- CrO₆SeSr (space group C2): r2SCAN valence-band separation Ev1 − Ev2 within the VBM spin channel 0.20 eV
- BrGdH₂ (space group R3̄m): r2SCAN+rVV10 valence-band separation Ev1 − Ev2 within the VBM spin channel 1.37 eV
- epsilon-LiO₅PV: r2SCAN+U valence-band separation Ev1 − Ev2 within the VBM spin channel 0.04 eV
- Li₄Np₃Se₈ (space group R3̄m): r2SCAN+rVV10 valence-band separation Ev1 − Ev2 within the VBM spin channel 0.02 eV
- Li₄O₈VY₃ (space group C2): r2SCAN+U valence-band separation Ev1 − Ev2 within the VBM spin channel 0.02 eV
- Nb₃O₂₄P₆V (space group P1): r2SCAN+U valence-band separation Ev1 − Ev2 within the VBM spin channel 0.00 eV, energy offset to the valence-band maximum of the other spin channel 1.93 eV
- Ba₂O₆VZr (space group I4/mmm): r2SCAN+U valence-band separation Ev1 − Ev2 within the VBM spin channel 1.10 eV
- CsVI3 (space group P63/mmc): r2SCAN+U+rVV10 valence-band separation Ev1 − Ev2 within the VBM spin channel 0.00 eV
- Cl₇TeZr₃ (space group P3m1): r2SCAN+rVV10 valence-band separation Ev1 − Ev2 within the VBM spin channel 0.00 eV
- F₈NaOs (space group P4/nmm): r2SCAN valence-band separation Ev1 − Ev2 within the VBM spin channel 0.00 eV
- AgF₆LiRb₂ (space group Fm3̄m): r2SCAN valence-band separation Ev1 − Ev2 within the VBM spin channel 0.17 eV
- Ba₆Co₆FO₁₆ (space group Cm): r2SCAN+U valence-band separation Ev1 − Ev2 within the VBM spin channel 0.13 eV
- Cl₆KRu (space group R3̄): r2SCAN+rVV10 valence-band separation Ev1 − Ev2 within the VBM spin channel 0.00 eV
- CuF₆FrSc (space group Imma): r2SCAN valence-band separation Ev1 − Ev2 within the VBM spin channel 0.63 eV
- MnS₂Zn (space group R3m): r2SCAN valence-band separation Ev1 − Ev2 within the VBM spin channel 0.18 eV
- Ag₃Cl₂F₆Ru (space group C2/m): r2SCAN valence-band separation Ev1 − Ev2 within the VBM spin channel 0.00 eV
- Fe₉Ga₇O₂₄ (space group P1): r2SCAN+U valence-band separation Ev1 − Ev2 within the VBM spin channel 0.03 eV
- Ba₃O₆Pu (space group P2₁/c): r2SCAN valence-band separation Ev1 − Ev2 within the VBM spin channel 0.00 eV
- Cl₆CoCsMn (space group C2): r2SCAN+U+rVV10 valence-band separation Ev1 − Ev2 within the VBM spin channel 0.27 eV
- K₂MnO₇V₂ (space group P4̄2₁m): r2SCAN+U valence-band separation Ev1 − Ev2 within the VBM spin channel 0.62 eV
- Se₂V (space group R3m): r2SCAN+rVV10 valence-band separation Ev1 − Ev2 within the VBM spin channel 0.39 eV
- BaCoRuO6 (space group P312): r2SCAN+U valence-band separation Ev1 − Ev2 within the VBM spin channel 0.17 eV
- I₆K₂MnSn (space group R3̄): r2SCAN+U+rVV10 valence-band separation Ev1 − Ev2 within the VBM spin channel 0.12 eV
- GaIrLaO₆ (space group P3̄1c): r2SCAN valence-band separation Ev1 − Ev2 within the VBM spin channel 0.04 eV